Calculated properties

r2SCAN with HSE06 band edges run on Hf3O3N2 [Cmcm], C on O's site, site 4c at 0 0.75 0.25 (remark: further charges may be stable) finished: ZPL energy for electron capture by the +4 charge state = 2.64 eV, Franck–Condon relaxation energy on electron trapping by the +4 charge state = 0.98 eV, average phonon energy for electron capture in charge state +4 = 64 meV, lower limit on the Huang–Rhys factor for electron capture by a center of charge +4 = 15.3, classical activation energy for non-radiative electron capture by a centre of charge +4 = 0.71 eV, peak emission energy Eem for electron capture at charge +4 (if radiative) = 1.66 eV
r²SCAN run on orthorhombic Mn5Rh [Cmmm, #65] finished: average volume per atom = 14.2 Å³ per atom
r2SCAN+rVV10 with HSE06 band edges run on sulvanite-type Cu3NbTe4, interstitial Te (Te_i), at the defect's most favorable μ limit (remark: further charges may be stable) finished: formation energy in the +1 charge state with the Fermi level at the valence band maximum = 1.80 eV, formation energy in the 0 charge state with the Fermi level at the valence band maximum = 2.34 eV, formation energy in the -1 charge state with the Fermi level at the valence band maximum = 3.75 eV
r²SCAN run on orthorhombic LaAgAl [Imm2, #44] finished: La 5d contribution to N(EF) in states per eV per La atom = 0.90, La 4f contribution to N(EF) in states per eV per La atom = 0.068, Ag 4d contribution to N(EF) in states per eV per Ag atom = 0.044, Al 3p contribution to N(EF) in states per eV per Al atom = 0.34
r²SCAN run on hexagonal SrCu2Ga3 [P6/mmm, #191] finished: avg. Bader charge (Sr) = 1.32 e, avg. Bader charge (Cu) = -0.31 e, avg. Bader charge (Ga) = -0.24 e
PBEsol+DMFT run on 2H-ScCuO2, vanadium-for-Sc substitution, 1 out of 8 finished: long-time d-shell moment in the paramagnet (maximum over sites) = 1.951 μ_B, max. d-shell μ_inst = 2.145 μ_B
r²SCAN run on hexagonal WH [P63/mmc, #194], -1.5% equibiaxial strain in (0001) finished: lattice strain Δd/d0 of the (0001) planes = 1.175 %
r2SCAN+U run on hexagonal Mg2Co3O8 [P63mc, #186] finished: ratio of bulk to shear moduli (K/G) = 2.31, longitudinal wave velocity = 7.52 km/s, transverse elastic wave velocity vt = 3.94 km/s, average speed of sound = 4.41 km/s, Debye temp. = 613 K, lower limit of lattice thermal conductivity = 1.9 W/mK
r²SCAN run on GaAlF6 [C2/m], (100) surface finished: surface energy = 0.81 J/m^2
HSE06+D3 run on orthorhombic GeH3Cl [Cmc21, #36] (remark: doubtful) finished: harmonic average of the effective mass of holes over crystal directions = 1.564 m_0
r²SCAN run on monoclinic TaPCl [Cm, #8], -2% equibiaxial strain in (001) finished: density of electronic states g(E) within roughly 0.2 eV on either side of the Fermi level = 0.328 states/eV per atom
HSE06 run on orthorhombic MnV2SbO8 [Cmmm, #65] finished: calculated VBM–CBM gap = 1.87 eV